Simulation summary

r²SCAN+rVV10 with HSE06 band edges predicts that V(O) in monoclinic ZrMo2O8 [C2/m, monoclinic] (crystallographic site 4i, (x, y, z) = (0.16, 0, 0.28)) (remark: further charges may be stable) has a ZPL position for hole capture by a center of charge +1 of 2.98 eV, a mean phonon energy ħω for hole capture at q = +1 of 83 meV and a vertical emission energy for radiative hole capture by the +1 state of 1.78 eV.

r²SCAN+SOC gives electrons in Ge3Te2Se [P3m1] (remark: The undoped crystal's own electrons and holes change the coefficient by 10 μV/K or more up to 10¹⁸ per cm³ at 600 K and up to 10¹⁹ at 900 K, and the second set's often at heavier doping and lower temperature too. Those values hang on the gap, and on giving electrons and holes the same relaxation time. r2SCAN usually makes a gap too narrow. HSE06 gives these bands a gap of 0.57 eV) an absolute Seebeck coefficient S(T = 900 K) at doping level N = 1e+18 cm⁻³ of -134 uV/K, an absolute Seebeck coefficient S(T = 900 K) at doping level N = 1e+19 cm⁻³ of -308 uV/K, an absolute Seebeck coefficient S(T = 900 K) at doping level N = 1e+20 cm⁻³ of -272 uV/K and an absolute Seebeck coefficient S(T = 900 K) at doping level N = 1e+21 cm⁻³ of -153 uV/K.

r²SCAN with HSE06 band edges predicts that C(O) in β-Mg2P2O7 [C2/m, monoclinic] (Wyckoff site 2c, atomic coordinates 0, 0, 0.5) has a (1−/2−) double acceptor level above the valence band of 4.47 eV and a (1−/2−) double acceptor level below the conduction band of 3.03 eV.

DFT-r2SCAN gives monoclinic Zr5Mo [C2/m, monoclinic] a compression modulus of 98 GPa.

r²SCAN shifted to the HSE06 gap+SOC predicts that triclinic Bi4V2O11 [P1, triclinic] has a threshold energy for direct absorption of 1 per micrometer of 3.88 eV, a computed absorption onset energy minus bandgap of 0.09 eV, a threshold energy for direct absorption of 10 per micrometer of 4.03 eV, an α_direct at λ = 589 nm of 0.00 per μm and a photovoltaic efficiency limit of a 0.5 μm film from direct optical transitions of 0.1 %.

r²SCAN+rVV10 predicts that orthorhombic VB (010) deposited on tetragonal BaHfN2 (001) (remark: this method failed a lab check: work of separation) has an interfacial work of separation of 1.96 J m⁻².

PET-MAD-S 1.6 (machine-learned potential) predicts that CsRbO [F-43m] has a lowest optical-branch frequency at the BZ center (negative for an imaginary mode) of 99.30 cm^-1.

r²SCAN+SOC gives holes in K2CuVS4 [Fddd] (remark: The undoped crystal's own electrons and holes change the coefficient by 10 μV/K or more up to 10¹⁸ per cm³ at 900 K, and the second set's often at heavier doping and lower temperature too. Those values hang on the gap, and on giving electrons and holes the same relaxation time. r2SCAN usually makes a gap too narrow. HSE06 gives these bands a gap of 2.29 eV) an absolute Seebeck coefficient S(T = 300 K) at doping level N = 1e+18 cm⁻³ of 670 uV/K, an absolute Seebeck coefficient S(T = 300 K) at doping level N = 1e+19 cm⁻³ of 472 uV/K, an absolute Seebeck coefficient S(T = 300 K) at doping level N = 1e+20 cm⁻³ of 277 uV/K and an absolute Seebeck coefficient S(T = 300 K) at doping level N = 1e+21 cm⁻³ of 105 uV/K.